Computed values

With PBEsol+DMFT, we obtain for Nb1 Ni2 Si2 (I4/mmm, No. 139) an electronic heat capacity coefficient γ of 5.755 mJ/(mol K²).

With PBEsol+DMFT, we obtain for Au1 Hf1 Ni1 Zn1 (F-43m, No. 216) an electronic heat capacity coefficient γ of 6.604 mJ/(mol K²).

Calculations on Ga1 Ni2 Pt1 (I-4m2, No. 119) with PBEsol+DMFT yield an electronic heat capacity coefficient γ of 15.180 mJ/(mol K²).

Calculations on C2 Cr3 N3 Ta2 (P3m1, No. 156) ((0001) in-plane biaxial strain of -0.75%) with PBEsol+DMFT yield an electronic heat capacity coefficient γ of 7.95 mJ/(mol K²).

Calculations on CoSe2 (C2/m) (at 9 GPa) with PBEsol+DMFT yield an electronic heat capacity coefficient γ of 2.397 mJ/(mol K²). Experimentally, CoSe2 (phase not stated) at ambient pressure has a Sommerfeld coefficient of 11.01 mJ/(mol K²) (polycrystal).

Calculations on the (11-20) surface of PdAu2 (R-3m) (8.5 Å film) with PBEsol+DMFT (remark: doubtful: the k-mesh, or the interpolation on it, may be too coarse) yield an electronic heat capacity coefficient γ of 3.129 mJ/(mol K²).

With PBEsol+DMFT, we obtain for Ni1 Ti1 (P31m, No. 157) (-1% [0001] uniaxial strain) an electronic heat capacity coefficient γ of 7.698 mJ/(mol K²).

Calculations on Co7 Mn1 (P-6m2, No. 187) with PBEsol+DMFT yield an electronic heat capacity coefficient γ of 86.00 mJ/(mol K²).

With PBEsol+DMFT, we obtain for Co1 Mn2 Ni3 (P3m1, No. 156) an electronic heat capacity coefficient γ of 69.12 mJ/(mol K²).

Calculations on Ag1 Al3 Ni2 (P4/mmm, No. 123) with PBEsol+DMFT yield an electronic heat capacity coefficient γ of 4.320 mJ/(mol K²).

Calculations on rock-salt TiN (Fm-3m) (+3.6% shear strain between [001] and [110]) with PBEsol+DMFT yield an electronic heat capacity coefficient γ of 2.304 mJ/(mol K²). In the lab, unstrained TiN (Fm-3m) shows a Sommerfeld coefficient of 2.5 mJ/(mol K²) (low-temperature specific heat).

Calculations on Al2 Ru1 (I4/mmm, No. 139) (-2% [110] uniaxial strain) with PBEsol+DMFT yield an electronic heat capacity coefficient γ of 0.528 mJ/(mol K²).

Calculations on B1 Mn1 Si1 (P2₁/m, No. 11) with PBEsol+DMFT yield an electronic heat capacity coefficient γ of 1.293 mJ/(mol K²).

Calculations on Ru2 W1 (I4₁/amd, No. 141) with PBEsol+DMFT yield an electronic heat capacity coefficient γ of 5.829 mJ/(mol K²).

Calculations on Al1 Ni5 (Cmmm, No. 65) with PBEsol+DMFT yield an electronic heat capacity coefficient γ of 42.312 mJ/(mol K²).

Calculations on As1 Br2 Mo1 P1 W1 (P3m1, No. 156) ((2+2) SL) with PBEsol+DMFT yield an electronic heat capacity coefficient γ of 1.356 mJ/(mol K²).

With PBEsol+DMFT, we obtain for Se4 Te2 V3 (Cm, No. 8) an electronic heat capacity coefficient γ of 24.903 mJ/(mol K²).

Calculations on P2 Rh1 Sc6 (P-62m, No. 189) with PBEsol+DMFT yield an electronic heat capacity coefficient γ of 35.541 mJ/(mol K²).

Calculations on Hf2ZrNbS8 (P3m1) with PBEsol+DMFT yield an electronic heat capacity coefficient γ of 8.04 mJ/(mol K²).

Calculations on Mo1 O6 Ta3 (R3, No. 146) with PBEsol+DMFT yield an electronic heat capacity coefficient γ of 14.10 mJ/(mol K²).

Calculations on La4 N4 Ni1 Pd1 (Cmmm, No. 65) with PBEsol+DMFT yield an electronic heat capacity coefficient γ of 0.70 mJ/(mol K²).

Calculations on Co1 Zn5 Zr1 (P4/mmm, No. 123) ((001) in-plane biaxial strain of -2.4%) with PBEsol+DMFT yield an electronic heat capacity coefficient γ of 14.777 mJ/(mol K²).

With PBEsol+DMFT, we obtain for Fe1 Sc1 W1 (Imma, No. 74) an electronic heat capacity coefficient γ of 11.502 mJ/(mol K²).

With PBEsol+DMFT, we obtain for Hf2NbVN4 (Cm) an electronic heat capacity coefficient γ of 7.568 mJ/(mol K²).